At the VASP (PBEsol with hybrid band edges) level, CuScO2, doped with 10^20.3 cm⁻³ Mg, grown at 650 °C with anion share 0 and copper share 1 (remark: in holes, at the solubility limit) shows a doping limit in cm⁻³ (log10) of 18.05.

At the VASP (PBEsol with hybrid band edges) level, WSe2 grown at 1100 °C (anion share 0.1) with As at a doping level of 10^18 cm⁻³ (remark: in holes, at the solubility limit) shows a doping limit in cm⁻³ (log10) of 18.67.

At the HSE (33% exchange) defect energies with mass action level, a solid solution of 10 mol% CdTe in ZnTe, P-doped at a level of 10^17.9 cm⁻³, grown under hydrogen (10^−1 bar, 950 °C, anion share 0.48) and thermally annealed at 400 °C (remark: in holes, at the solubility limit) shows a doping limit in cm⁻³ (log10) of 19.13.

At the VASP (PBEsol) level, GaSb grown at 700 °C (anion share 0.8) with Mg at a doping level of 10^19.72 cm⁻³ (remark: in holes, at the solubility limit) shows a doping limit in cm⁻³ (log10) of 20.09.

According to VASP (PBEsol with hybrid band edges), GaSb doped to 10^20.45 cm⁻³ with germanium, grown at 520 °C in 10^−3 bar of hydrogen with the anion chemical potential a fraction 0 of the way from the anion-poor to the anion-rich limit, and subsequently annealed at 350 °C (remark: in holes, at the solubility limit) has a doping limit in cm⁻³ (log10) of 20.16.

According to VASP (PBEsol with hybrid band edges), GaP with 24% GaAs, doped with 10^17.25 cm⁻³ Be, grown at 800 °C with anion share 0.4 and 10^−1 bar of hydrogen, annealed at 550 °C (remark: in holes, at the solubility limit) has a doping limit in cm⁻³ (log10) of 19.20.

According to VASP (PBEsol with hybrid band edges), Ge, doped with 10^19.92 cm⁻³ Ga, grown at 800 °C (remark: in holes, at the solubility limit) has a doping limit in cm⁻³ (log10) of 20.58.

According to VASP (PBEsol with hybrid band edges), MoSe2 grown at 1100 °C (anion share 0.76) with Nb at a doping level of 10^19.8 cm⁻³ (remark: in holes, at the solubility limit) has a doping limit in cm⁻³ (log10) of 20.77.

At the DFT code (r²SCAN) level, GaSb, doped with 10^19 cm⁻³ Zn, grown at 700 °C with anion share 1 (remark: in holes, at the solubility limit) shows a doping limit in cm⁻³ (log10) of 20.80.

At the VASP (PBEsol with hybrid band edges) level, GaSb grown at 400 °C (anion share 0.5) with Cd at a doping level of 10^19 cm⁻³ (remark: in holes, at the solubility limit) shows a doping limit in cm⁻³ (log10) of 19.14.

At the DFT code (r²SCAN) level, a crystal of CuGaO2 grown at anion share 0.8, copper share 1 and a temperature of 1100 °C, with magnesium doping of 10^20.1 per cm³ (remark: in holes, at the solubility limit) shows a doping limit in cm⁻³ (log10) of 21.50.

According to VASP (PBEsol), CdTe grown at 700 °C (anion share 0.1) with Na at a doping level of 10^17 cm⁻³ (remark: in holes, at the solubility limit) has a doping limit in cm⁻³ (log10) of 8.775.